Simulation summary

r²SCAN+rVV10 run on LiTlZrSe3 (P21/m) finished: unit cell volume = 303.2 Å³, number of formula units Z = 2
r2SCAN run on Pb2BiTaO6 (Amm2) finished: volume of the conventional unit cell (Z = 2) = 337.2 Å³
r2SCAN run on Zn4S3 (P-43m) finished: cell volume = 132.7 Å³, number of formula units Z = 1
SevenNet-0+D3(BJ) (machine-learned potential) run on wurtzite BP finished: cell volume (4 atoms) = 45.76 Å³
r2SCAN run on Zr3O (R-3) finished: volume of the conventional unit cell (hexagonal axes, Z = 6) = 432.7 Å³, volume per atom = 18.03 Å³
LDA run on Ba3Sr3P3ICl2 (Cm) finished: volume of the conventional unit cell (24 atoms) = 758.2 Å³
r2SCAN run on LaSnSbO6 (P312) finished: volume of the conventional unit cell = 128.8 Å³, number of formula units Z = 1
PBEsol run on Hf3SiO (Cmcm) finished: conventional cell volume (20 atoms) = 308.9 Å³